Computed values

| Compound | Symmetry | Method | Remark | Result | lab value |
|---|---|---|---|---|---|
| GaAsO3 | Pcca, No. 54 | r2SCAN | - | hole effective mass along the a axis 0.71 m0; hole mass along the b-axis 1.6 m0; hole mass parallel to the c-axis 2.3 m0 | - |
| SrZn2Si2 | I4/mmm | r2SCAN | - | resistivity–mean free path product along the worst axis 36.8 ×10⁻¹⁶ Ω m² | - |
| V-Ru-Ir compound VRu3Ir | P21/m, No. 11 | r2SCAN | - | main component V_zz of the EFG tensor at V 0.56 ×10²¹ V/m²; (V_xx − V_yy)/V_zz at the V site 0.55; modulus of the vanadium nuclear quadrupole coupling e²Qq/h 0.702 MHz; maximum vanadium nuclear quadrupole resonance (NQR) frequency 0.146 MHz | - |
| BP (110) (F-43m) with an AgCl (110) (Fm-3m) overlayer | - | r²SCAN+rVV10 with HSE06 band edges | - | VBM of AgCl relative to BP -1.23 eV; CBM of AgCl relative to BP -0.823 eV | - |
| Mg-Ni-Zn compound MgNiZn | Cmcm, No. 63 | r2SCAN | - | volume per atom 13.8 Å³ per atom | - |
| Zn2GaSbO6 | R3, No. 146 | HSE06 | - | theoretical minimum direct band gap 3.43 eV; theoretical band-gap energy (incl. SOC) 3.43 eV; theoretical minimum vertical band gap in the presence of SOC 3.43 eV | - |
| holmium rhodium boride HoRh4B4 | P42/nmc, No. 137 | r2SCAN | - | DOS at the Fermi level 0.46 per eV per atom | - |
| litidionite (KNaCuSi4O10) | - | r²SCAN+U | - | magnetic moment per atom 0.06 Bohr magnetons per atom | - |
| Mg-Rh-Ga compound Mg2Rh4Ga3 | C2/m, No. 12 | r2SCAN | - | interband ε_2 averaged over 800–2500 nm 23 | - |
| iron gallium fluoride FeGaF5 | Immm, No. 71 | r²SCAN+U | - | average on-site plus induced spin moment μ_s per Fe 4 μB | - |
| bismuth rhenium oxide BiRe2O6 | C2/c, No. 15 | HSE06+SOC | - | thermopower S (undoped, T = 300 K) -11 μV/K; thermopower S (undoped, T = 600 K) -13 μV/K; thermopower S (undoped, T = 900 K) -8 μV/K | - |
| VO2 | I41/amd | HSE06 | doubtful | theoretical bandgap energy 1.75 eV | VO2 (monoclinic, P21/c): band gap 0.7 eV (low-temperature semiconducting phase) |